First-principles data

When Ca3AsBr3 (Pm-3m, #221) is calculated with r²SCAN, the cell volume V is 207.5 Å³ and the number of atoms in the cell is 7.

When L21 ZrPd2Al is calculated with MS-B86bl, the cell volume V is 265.0 Å³ and the number of formula units Z is 4.

We ran r²SCAN+D3(BJ)-ATM on Lu5N4 (R-3m, #166) and found that its cell volume V (hexagonal axes) is 402.5 Å³ and its number of atoms in the cell is 27.

We ran PET-OMAD-S (machine-learned potential) on MgSc2Ir (P4/mmm, #123) (remark: doubtful: it relaxed to a cell whose proportions differ from the given one's by over 8%) and found that its cell volume V is 78.78 Å³, its number of atoms in the cell is 4 and its volume per atom is 19.70 Å³.

We ran PET-OMat-S (machine-learned potential) on Nb4VN5 (R-3m, #166) and found that its cell volume V (hexagonal axes) is 318.1 Å³ and its number of atoms in the cell is 30.

We ran GGA-PBEsol on Ti3MoCuNi (I4/mmm, #139) and found that its cell volume V (Z = 4) is 339.8 Å³.

When K4BrCl3 (Pm-3m) is calculated with GGA-PBEsol, the cell volume V is 254.1 Å³, the number of atoms in the cell is 8 and the volume per atom is 31.76 Å³.

When SnPbSSe (R3m, #160) is calculated with SCAN, the cell volume V (hexagonal axes) is 327.6 Å³ and the number of formula units Z is 3.

When La4LuSc3O12 (P-1, #2) is calculated with GGA-PBEsol, the cell volume V is 268.8 Å³, the number of formula units Z is 1 and the volume per atom is 13.44 Å³.

We ran r²SCAN on FeAu2 (I4/mmm, #139) and found that its cell volume V is 95.82 Å³ and its number of formula units Z is 2.

We ran GGA-PBEsol on HfTiInAl (I4/mmm, #139) and found that its cell volume V (16 atoms) is 293.2 Å³.

We ran r²SCAN on CsAgHfF6 (P312) and found that its cell volume V is 197.9 Å³, its number of atoms in the cell is 9 and its volume per atom is 21.98 Å³.

We ran r²SCAN+U+rVV10 on MoO3 (Pm, #6) and found that its cell volume V is 213.3 Å³ and its number of formula units Z is 4.

When SrSnBr6 (Fm-3m, #225) is calculated with r²SCAN, the cell volume V is 1437 Å³ and the number of formula units Z is 4.

We ran r²SCAN+rVV10 on Mg3In2Sn3As8 (P-42m, #111) and found that its cell volume V (Z = 4) is 1766 Å³.

When LaNiGe2 (Cmcm, #63) is calculated with PET-OMat-S (machine-learned potential), the cell volume V (16 atoms) is 312.0 Å³.

We ran PET-OMat-S (machine-learned potential) on Rb2LiMnF6 (Fm-3m, #225) and found that its cell volume V is 582.8 Å³, its number of atoms in the cell is 40 and its volume per atom is 14.57 Å³.

When MgNi7As2 (I4/mmm, #139) is calculated with r²SCAN, the cell volume V (Z = 2) is 252.0 Å³.

When Ba2CoB2O6 (R-3m, #166) is calculated with GGA-PBEsol, the cell volume V (hexagonal axes, Z = 3) is 398.0 Å³ and the volume per atom is 12.06 Å³.

We ran GGA-PBEsol on HfGeW2O10 (Pmm2, #25) and found that its cell volume V is 175.4 Å³ and its number of atoms in the cell is 14.

When Sr4Ca2SSe3Te2 (C2/m, #12) is calculated with SG4, the cell volume V is 722.4 Å³ and the number of formula units Z is 2.

When BeZnSi2As4 (C2) is calculated with GGA-PBEsol, the cell volume V (Z = 6) is 965.3 Å³.

When ZrGeSi2O8 (C2, #5) is calculated with MACE-MPA-0 (machine-learned potential), the cell volume V is 412.8 Å³, the number of formula units Z is 2 and the volume per atom is 17.20 Å³.

When KY5Ag4O10 (P-3m1, #164) is calculated with r²SCAN, the cell volume V (Z = 1) is 327.8 Å³ and the volume per atom is 16.39 Å³.

When KInPo (P21/m) is calculated with PET-MAD-S 1.6 (machine-learned potential), the cell volume V (Z = 2) is 232.8 Å³.

When NaTlS2 (R-3m, #166) is calculated with PBEsol+D3, the cell volume V (hexagonal axes, 12 atoms) is 254.9 Å³.

When Ge3SnO8 (Immm, #71) is calculated with GGA-PBEsol, the cell volume V is 243.2 Å³, the number of formula units Z is 2 and the volume per atom is 10.13 Å³.

When V2FePt (P4/mmm) is calculated with r²SCAN, the cell volume V is 51.96 Å³ and the number of atoms in the cell is 4.

When ScAlN2 (P3m1, #156) is calculated with PET-OMAD-S+D3(BJ) (machine-learned potential), the cell volume V is 48.00 Å³ and the number of formula units Z is 1.

We ran GGA-PBEsol on CsCl-type TiIr and found that its cell volume V (Z = 1) is 29.31 Å³.

When Nb2TiMoO8 (Pmmm, #47) is calculated with PET-OMat-S (machine-learned potential) (remark: doubtful: it relaxed to a cell whose proportions differ from the given one's by over 8%), the cell volume V (Z = 1) is 144.0 Å³.

When Zr2B (R3m, #160) is calculated with vdW-DF2, the cell volume V (hexagonal axes) is 320.4 Å³ and the number of atoms in the cell is 18.